Calculated properties

covellite cupric sulfide [#194] by HSE06 + spin-orbit coupling => undoped conductivity σ along lattice vector a divided by scattering time τ at 300 K 400 ×10¹⁸ per Ω m s, undoped conductivity σ along lattice vector a divided by scattering time τ at 600 K 400 ×10¹⁸ per Ω m s, undoped conductivity σ along lattice vector a divided by scattering time τ at 900 K 390 ×10¹⁸ per Ω m s, relaxation-time-normalized electrical conductivity of the undoped crystal parallel to the c axis at 300 K 41 ×10¹⁸ per Ω m s, relaxation-time-normalized electrical conductivity of the undoped crystal parallel to the c axis at 600 K 41 ×10¹⁸ per Ω m s, relaxation-time-normalized electrical conductivity of the undoped crystal parallel to the c axis at 900 K 41 ×10¹⁸ per Ω m s